Computed values

Within r²SCAN+U, CaCuO$_6$Pt$_2$ in No. 12 is found to have a shear modulus of 50 GPa and a Young's modulus of 128 GPa.
Within r²SCAN+rVV10 with HSE06 band edges, PtSi(100) on Ca$_2$Pt$_3$O$_8$(0001) (remark: this method failed a lab check: a barrier's change between two metals on one substrate) is found to have an electron barrier of 1.21 eV and a hole barrier of 1.75 eV.